BaMgIrAl₂ (space group P4/mmm) by r2SCAN (remark: metallic, and in good metals electrons carry most of the heat) -> ratio of bulk to shear moduli (K/G) 1.59, longitudinal sound velocity 4.82 km/s, S-wave velocity VS 2.82 km/s, average acoustic velocity 3.12 km/s, TD 324 K, amorphous limit of the lattice thermal conductivity 0.70 W/(m·K)
Zr₃Ge (space group I-4) by r2SCAN (remark: metallic, and in good metals electrons carry most of the heat) -> ratio of bulk to shear moduli (K/G) 1.97, longitudinal sound velocity 5.30 km/s, S-wave velocity VS 2.92 km/s, average acoustic velocity 3.25 km/s, TD 350 K, amorphous limit of the lattice thermal conductivity 0.81 W/(m·K)
V2MoMnB4 (space group Pmm2) by r2SCAN (remark: metallic, and in good metals electrons carry most of the heat) -> ratio of bulk to shear moduli (K/G) 1.23, longitudinal sound velocity 9.16 km/s, S-wave velocity VS 5.73 km/s, average acoustic velocity 6.31 km/s, TD 895 K, amorphous limit of the lattice thermal conductivity 2.6 W/(m·K)
Ba₅LaO₆ (space group C2/m) by r2SCAN (remark: metallic, and in good metals electrons carry most of the heat) -> ratio of bulk to shear moduli (K/G) 2.03, longitudinal sound velocity 4.63 km/s, S-wave velocity VS 2.52 km/s, average acoustic velocity 2.81 km/s, TD 307 K, amorphous limit of the lattice thermal conductivity 0.72 W/(m·K)